Simulation summary

Formula & Space group & Case & Theory & Result & measured \\
\hline
Sc2Zr5O13 & R3 & - & hybrid DFT (HSE06) & theoretical direct band gap 5.56 eV; theoretical band gap with SOC 5.45 eV & - \\
Ba2UOsO8 & P-1 & - & hybrid DFT (HSE06) & theoretical energy gap 1.8 eV & - \\
Th2CoSi2 & C2/m & - & DFT (r2SCAN) & NN Co–Si separation 2.35 Å; NN Th–Co separation 2.89 Å; NN Th–Si separation 2.92 Å & - \\
Ag4CdCl8 & R-3 & - & hybrid DFT (HSE06) & largest magnitude of the magnetisation integrated over one Ag-centred atomic sphere 0.28 Bohr magnetons; largest magnitude of the magnetisation integrated over one Cl-centred atomic sphere 0.26 Bohr magnetons & - \\
VNi9Ga2 & P4/mmm & - & DFT (r2SCAN) & T_Curie 51 K; mean-field ordering temperature 71 K; paramagnetic Curie temperature θp 55 K & - \\
ordered In0.4Al0.6P & I-4m2 & - & DFT (r2SCAN) & theoretical energy gap 1.9 eV & - \\
Pd2IrS2 & Ibam & - & DFT (r2SCAN) & DOS at EF with SOC 0.39 per eV per atom & - \\
Y5Ni2Sb & I4/mcm & - & DFT (r2SCAN) & DOS at EF with SOC 0.81 per eV per atom & - \\
XeF2 & I4/mmm & +0.75% uniaxial strain along [001] & r2SCAN+rVV10 & CBM effective mass 1.61 m_e & - \\
niobium pentaiodide (NbI5) & P-1 & on the r2SCAN+rVV10 structure & DD-r2SCANH with spin-orbit coupling & theoretical energy gap 1.1 eV & NbI5 (phase not stated): band gap = 1.0 eV \\
NaPuGe2Br8 & P2/m & - & r2SCAN+rVV10 & modulus of the Pu atomic spin moment with SO coupling 4.62 Bohr magnetons; total spin magnetic moment with spin-orbit coupling 4.85 μB per formula unit & - \\
Fe5W3 & R32 & - & hybrid DFT (HSE06) & enthalpy of formation 0.4 eV/atom & - \\
Er5Ni3Al3Ge4 & Pmmn & - & DFT (r2SCAN) & shear modulus 74.1 GPa; elastic modulus 181 GPa; Poisson's ratio 0.22; density ρ 8.53 g/cm³; hydrostatic bulk modulus 109 GPa; universal anisotropy index A^U 0.22 & - \\
ScSnSe3 & R-3 & - & r2SCAN+rVV10 & cell volume per atom 27 Å3/atom & - \\
Ba2CaMgAl2F14 & C2/c & - & DD-RSH-CAM with spin-orbit coupling & theoretical energy gap 13.8 eV & - \\
ordered Cd0.75Hg0.25S0.75Se0.25 & Amm2 & - & r2SCAN0 & cell volume per atom 26 Å3/atom & - \\